Computed values

- orthorhombic NaZnAs (Pnma): r2SCAN+rVV10 effective mass of electrons 0.08 m_0